| Crystal | Space group | Functional | Density ρ [g cm⁻³] |
|---|---|---|---|
| Fe₈Ti₃O₁₆ | No. 9 | r²SCAN+U | 4.71 |